DFT results

Compound  Space group  Functional  Result
Mg2Hg4TeSSe4  C2/m, No. 12  PET-MAD-S 1.6 (machine-learned potential)  isotropic shear modulus μ (Hill approximation) 19.35 GPa; Young's modulus (Voigt–Reuss–Hill average) 52.28 GPa; ν (Hill average) 0.351; polycrystalline longitudinal sound velocity 3.278 km s⁻¹; polycrystalline transverse sound velocity 1.571 km s⁻¹; Debye temperature derived from elastic moduli 183.8 K
RbNaLiSb  R3m, No. 160  PET-OMat-S (machine-learned potential)  isotropic shear modulus μ (Hill approximation) 7.51 GPa; Young's modulus (Voigt–Reuss–Hill average) 18.73 GPa; c11 36.46 GPa; c12 7.81 GPa; c13 2.69 GPa; c33 18.78 GPa
Ag7Si  Fm-3m, No. 225  MACE-MPA-0 (machine-learned potential)  isotropic shear modulus μ (Hill approximation) 22.83 GPa; Young's modulus (Voigt–Reuss–Hill average) 62.65 GPa; c11 97.36 GPa; c12 73.85 GPa; c44 35.52 GPa; ν (Hill average) 0.372
Cs2Mg2PAs  P4mm, No. 99  PET-OMAD-S (machine-learned potential)  isotropic shear modulus μ (Hill approximation) 16.48 GPa; Young's modulus (Voigt–Reuss–Hill average) 39.60 GPa; c11 58.23 GPa; c12 9.08 GPa; c13 13.22 GPa; c33 24.80 GPa
ZrSO  Pnma, No. 62  PET-MAD-S 1.6+D3(BJ) (machine-learned potential)  isotropic shear modulus μ (Hill approximation) 52.01 GPa; Young's modulus (Voigt–Reuss–Hill average) 134.4 GPa; ν (Hill average) 0.292
ScSb3Se4S2  Pm, No. 6  PET-OMat-S+D3(BJ) (machine-learned potential)  isotropic shear modulus μ (Hill approximation) 19.90 GPa; Young's modulus (Voigt–Reuss–Hill average) 50.56 GPa; maximum zone-centre vibrational frequency of the computational cell 276.7 cm⁻¹; ν (Hill average) 0.270
CdIn2SeTe3  P1, No. 1  PET-OMat-S+D3(BJ) (machine-learned potential)  isotropic shear modulus μ (Hill approximation) 15.31 GPa; Young's modulus (Voigt–Reuss–Hill average) 38.88 GPa; maximum zone-centre vibrational frequency of the computational cell 191.5 cm⁻¹; ν (Hill average) 0.270; polycrystalline longitudinal sound velocity 2.907 km s⁻¹; polycrystalline transverse sound velocity 1.633 km s⁻¹
Cu3AgCd2Sn2Se8  C2  PET-OMat-S (machine-learned potential)  isotropic shear modulus μ (Hill approximation) 17.58 GPa; Young's modulus (Voigt–Reuss–Hill average) 47.22 GPa; maximum zone-centre vibrational frequency of the computational cell 217.8 cm⁻¹; alloy formation enthalpy from the I-42m parent compounds Cu2CdSnSe4 and Ag2CdSnSe4 3.224 meV atom⁻¹; ν (Hill average) 0.343; polycrystalline longitudinal sound velocity 3.653 km s⁻¹